DFT results

1. NOTi4 (space group I41md, no. 109): r2SCAN formation energy -1.70 eV per atom